Simulation summary

cubic PtCu2Al (F-43m)
functional: r2SCAN
unit cell volume: 209.4 Å³
number of atoms in the cell: 16